{"compound": "ZrTiV2S8", "space_group": "C2/m", "method": "PBEsol+DMFT", "Sommerfeld coefficient γ [mJ/(mol K²)]": 38.52}
{"compound": "MoVC2", "space_group": "P63/mmc", "method": "PBEsol+DMFT", "Sommerfeld coefficient γ [mJ/(mol K²)]": 11.064}
{"compound": "Al4Ni3Pt", "space_group": "No. 229", "method": "PBEsol+DMFT", "Sommerfeld coefficient γ [mJ/(mol K²)]": 7.816}
{"compound": "Cr2Fe", "space_group": "Fmmm", "method": "PBEsol+DMFT", "Sommerfeld coefficient γ [mJ/(mol K²)]": 45.87}
{"compound": "Co3Ir3W2", "space_group": "No. 187", "system": "biaxially strained by -0.75% in the (11-20) plane", "method": "PBEsol+DMFT", "Sommerfeld coefficient γ [mJ/(mol K²)]": 24.088}
{"compound": "Co2TaB4", "space_group": "No. 71", "method": "PBEsol+DMFT", "Sommerfeld coefficient γ [mJ/(mol K²)]": 5.712}
{"compound": "Ca2CrO4", "space_group": "I4/mmm", "method": "PBEsol+DMFT", "Sommerfeld coefficient γ [mJ/(mol K²)]": 37.212}
{"compound": "Hf3V2Se9Te", "space_group": "P3m1", "method": "PBEsol+DMFT", "Sommerfeld coefficient γ [mJ/(mol K²)]": 66.06}
{"compound": "CoIr2W", "space_group": "No. 38", "method": "PBEsol+DMFT", "Sommerfeld coefficient γ [mJ/(mol K²)]": 11.240}
{"compound": "VMo3Se3Te5", "space_group": "No. 156", "method": "PBEsol+DMFT", "Sommerfeld coefficient γ [mJ/(mol K²)]": 22.10}
{"compound": "PdCo2Sc3", "space_group": "No. 123", "system": "(110)-oriented surface, film thickness 4.4 Å", "method": "PBEsol+DMFT", "Sommerfeld coefficient γ [mJ/(mol K²)]": 18.492}
{"compound": "VGaSe4", "space_group": "No. 30", "method": "PBEsol+DMFT", "Sommerfeld coefficient γ [mJ/(mol K²)]": 5.946}
{"compound": "KRuO3", "space_group": "R-3", "system": "+4.5% biaxial strain in the (0001) plane, other dimensions held", "method": "PBEsol+DMFT", "Sommerfeld coefficient γ [mJ/(mol K²)]": 4.235}
{"compound": "Ag4Nb", "space_group": "No. 87", "system": "biaxially strained by -3% in the (001) plane", "method": "PBEsol+DMFT", "Sommerfeld coefficient γ [mJ/(mol K²)]": 13.640}
{"compound": "Fe2NbTiTa4", "space_group": "No. 123", "method": "PBEsol+DMFT", "Sommerfeld coefficient γ [mJ/(mol K²)]": 22.536}
{"compound": "TiW2HfO8", "space_group": "No. 44", "system": "(010)-oriented surface, film thickness 10.2 Å", "method": "PBEsol+DMFT", "Sommerfeld coefficient γ [mJ/(mol K²)]": 8.47}
{"compound": "L12 TiCo3", "space_group": "Pm-3m", "system": "+1.2% biaxial strain in the (110) plane", "method": "PBEsol+DMFT", "Sommerfeld coefficient γ [mJ/(mol K²)]": 25.700}
{"compound": "Sn2Cu3NiCo2", "space_group": "No. 6", "method": "PBEsol+DMFT", "Sommerfeld coefficient γ [mJ/(mol K²)]": 29.640}
{"compound": "Zn5Pd4Rh", "space_group": "No. 123", "system": "under uniaxial strain of +2% in the [001] direction", "method": "PBEsol+DMFT", "Sommerfeld coefficient γ [mJ/(mol K²)]": 7.29}
{"compound": "CoTa3", "space_group": "No. 123", "method": "PBEsol+DMFT", "Sommerfeld coefficient γ [mJ/(mol K²)]": 10.176}
{"compound": "Al3AgIn2Ti2", "space_group": "No. 47", "method": "PBEsol+DMFT", "Sommerfeld coefficient γ [mJ/(mol K²)]": 8.664}
{"compound": "Ni3In4", "space_group": "C2/m", "system": "(001) surface, 4.9 Å film", "method": "PBEsol+DMFT", "Sommerfeld coefficient γ [mJ/(mol K²)]": 13.713}
{"compound": "ScTiP2", "space_group": "I41/amd", "method": "PBEsol+DMFT", "Sommerfeld coefficient γ [mJ/(mol K²)]": 5.548}
{"compound": "TiZr4N5", "space_group": "No. 87", "system": "(110)-oriented surface, film thickness 5.0 Å", "method": "PBEsol+DMFT", "Sommerfeld coefficient γ [mJ/(mol K²)]": 14.20}